Simulation summary

a WRh₃/AlGaAs₂ (001) stack was studied in r²SCAN, where its energy per unit interface area equals 0.55 J/m^2.
Within r²SCAN, Ca1 Cu2 La1 O5 (space group P4/mmm) (remark: The state that began with all its spins parallel has lost its moments, and lies 54 meV per spin above this order in r2SCAN, which is far less than parallel spins do in the model. So its spins don't follow the model, and none of these values can be relied on) is found to have a Néel transition temperature of 436 K, a T_MF of 641 K, a paramagnetic Curie temperature θ_p of -164 K, a magnon bandwidth of 560 meV and a highest magnon speed of 130 km s⁻¹.
C₆H₈CoO₄ (space group P2/c) was studied in r2SCAN+rVV10, where its G equals 7.4 GPa, its E-modulus equals 19.7 GPa, its lateral contraction ratio ν equals 0.34, its mass density equals 1.96 g/cm^3, its bulk modulus equals 19.3 GPa and its A_U equals 11.
FrLi2H3 (space group Cmcm) was studied in HSE, where its calculated E_g equals 4.25 eV.
La4GeAs2 (space group I-42d) was studied in r2SCAN+rVV10, where its avg. Im ε_inter for λ from 800 to 2500 nm equals 15.
Within r2SCAN with HSE06 band edges, an Y₅Ge₃/CdZnTe₂ (110) stack (remark: this method failed its lab check) is found to have an electron injection barrier of 0.19 eV and a hole injection barrier of 1.29 eV.
Within GGA-PBEsol, Hg1 Se2 Te2 Zn3 (space group Amm2) is found to have a m_e* of 0.04 m_e.
Bi1 Mg2 Na3 O6 (space group C2/m) was studied in r²SCAN, where its G equals 69.3 GPa, its E-modulus equals 169 GPa, its lateral contraction ratio ν equals 0.22, its mass density equals 5.09 g/cm^3, its bulk modulus equals 98.5 GPa and its A_U equals 0.23.
Within r²SCAN, Ca4 Cu1 Pt2 (space group R-3m) is found to have a L* of 80, an a* (CIELAB colour) of -4, a b* value of 7 and a metric chroma C*_ab of 8.
InSbS3 (space group Pnma) was studied in r2SCAN+rVV10 with HSE06 band edges, where its p-type limit of E_F − E_V equals 0.77 eV and its n-type doping limit (E_CBM − E_F) equals 0.21 eV.
Within r2SCAN+U, Co1 Cs2 O4 Zn1 (space group Fddd) is found to have a convex hull distance ΔE_hull of 114 meV/atom and a mass density of 4.54 g/cm^3.
CaIrGaAl (space group Cmc21) was studied in r²SCAN, where its absorptive part of the interband relative permittivity at 3 eV equals 8.9 and its absorptive part of the interband relative permittivity at 5 eV equals 4.6.
Ru4Ga3Sn (space group P4/mmm) was studied in r²SCAN, where its G equals 91.5 GPa, its E-modulus equals 241 GPa, its lateral contraction ratio ν equals 0.31, its mass density equals 10.7 g/cm^3, its bulk modulus equals 216 GPa and its A_U equals 0.02.
Vac_Rb[0] in Cd1 O2 Rb2 (space group Pbcn) (Rb-rich) was studied in r²SCAN, where its formation energy without structural relaxation equals 3.26 eV and its change in total magnetic moment equals 1 Bohr magnetons.
Within r²SCAN, Ca6 In1 Zn5 (space group Cmmm) is found to have a number of electrons in occupied 3d states per Zn atom of 10, a zinc 3d band centre (filled states only, Fermi level at zero) of -7.17 eV, a number of electrons in occupied 5s states per In atom of 1.7, an indium 5s band centre (filled states only, Fermi level at zero) of -5.23 eV, a number of electrons in occupied 5p states per In atom of 3.6 and an indium 5p band centre (filled states only, Fermi level at zero) of -1.32 eV.
α-PbAlO(BO₃) was studied in vdW-DF3-opt2, where its C33 equals 156 GPa, its C44 equals 89.9 GPa and its C66 equals 56.1 GPa.
Y3Au4Ga2 (space group C2/m) was studied in r²SCAN (remark: metallic, and in good metals electrons carry most of the heat), where its bulk/shear modulus ratio equals 2.43, its speed of sound (longitudinal) equals 3.84 km s⁻¹, its shear wave velocity equals 1.98 km s⁻¹, its v_m equals 2.22 km s⁻¹, its θ_Debye equals 240 K and its minimum lattice thermal conductivity equals 0.57 W/m-K.
Hf1 Se1 Si1 (space group P4/nmm) was studied in r²SCAN, where its E_form equals -1.10 eV per atom.
Pm-3m HfIr3(110) on Fd-3m La2Zr2O7(110) was studied in r2SCAN+rVV10, where its minimum interfacial distance equals 2.01 angstrom and its interface dipole potential step ΔV equals 1.02 eV.
As2 Ca1 O8 Pt1 (space group C2/m) (+2% biaxial strain in the (001) plane, other dimensions held) was studied in HSE, where its calculated E_g equals 3.11 eV.
Within r²SCAN, Li3Fe3Ga2Se8 (space group P-4) is found to have a mean atomic volume of 23.1 Å^3/atom.
F4 Li2 O1 V1 (space group Cc) was studied in HSE, where its largest sphere-integrated V moment magnitude equals 0.74 Bohr magnetons.
Ba1 Mn4 P4 Y1 (space group P4/mmm) (at 3 GPa) was studied in r²SCAN (remark: doubtful), where its m_L (most magnetic element) equals 0.023 Bohr magnetons.
Hg2PdPuO6 (space group C2/m) was studied in HSE, where its calculated min. direct gap equals 2.00 eV.
As_Ag in Ag1 As3 Rb2 Se6 (space group P2₁/c) (in the growth that favours it most) was studied in r2SCAN+rVV10 with HSE06 band edges (remark: further charges may be stable), where its ΔE_f(q = +2) with the Fermi energy at the VBM equals -0.05 eV, its ΔE_f(q = +1) with the Fermi energy at the VBM equals 0.59 eV and its ΔE_f(q = 0) with the Fermi energy at the VBM equals 1.12 eV.
B4 Mo1 Y1 (space group Pbam) was studied in r2SCAN + SOC (remark: The undoped crystal's own electrons and holes change the coefficient by 10 μV/K or more up to 10¹⁸ per cm³ at 300 K, up to 10¹⁹ at 600 K and up to 10²⁰ at 900 K, and the second set's often at heavier doping and lower temperature too. Those values, of which some even have their sign reversed, hang on the gap, and on giving electrons and holes the same relaxation time. r2SCAN usually makes a gap too narrow. HSE06 gives these bands a gap of 0.54 eV), where its c-axis Seebeck coefficient α_c (undoped, T = 300 K) equals 280 μV K⁻¹, its c-axis Seebeck coefficient α_c (undoped, T = 600 K) equals 169 μV K⁻¹ and its c-axis Seebeck coefficient α_c (undoped, T = 900 K) equals 113 μV K⁻¹.
Within r²SCAN, the (110) surface of Ag2PdIrF8 (space group P-1) (ending in F over F, F and AgF) is found to have a direction-averaged surface stress (tensile positive) of 0.5 N/m.
F1 P1 Rh1 Sr1 (space group P4/nmm) was studied in r²SCAN, where its Rh–P nearest-neighbor distance equals 2.35 angstrom and its Sr–F nearest-neighbor distance equals 2.47 angstrom.
Within HSE06 + SOC, Au1 S1 (space group C2/m) is found to have a S (undoped, τ ∝ 1/DOS, 600 K) of -394 μV K⁻¹ and a S (undoped, τ ∝ 1/DOS, 900 K) of -347 μV K⁻¹.
Within r2SCAN+rVV10 shifted to the HSE06 gap, K2TaCl4F2 (space group C2/m) is found to have a zero-frequency electronic refractive index of 1.70, a high-frequency dielectric constant of 2.89, a refractive index at a wavelength of 589 nm of 1.74, a Δn (long-wavelength limit) of 0.115, a birefringence value (Δn) at λ = 589 nm of 0.149 and a direct optical absorption onset E_onset at 1 μm⁻¹ of 2.82 eV.
Within r2SCAN+rVV10, C5H5NO4S (space group P212121) is found to have a convex hull distance ΔE_hull of 194 meV/atom, an atomization energy per atom of 4.88 eV per atom and a mass density of 1.93 g/cm^3.
MgGaF5 (space group C2221) was studied in r²SCAN (remark: without LO-TO splitting), where its maximum zone-center phonon frequency (no LO-TO splitting) equals 620 1/cm.